crystal; symmetry; functional; result
IrVO5; C2/c; r²SCAN+U; enthalpy of formation -1.54 eV per atom
Pd8Se2S; C2/m; DFT (r2SCAN); "optical dielectric constant (real part, 633 nm) -2.0; imaginary relative permittivity (2nk) at 633 nm 20"